PdCoIn4 (P4/mmm) / PBEsol+DMFT / γ 11.154 mJ/(mol K²)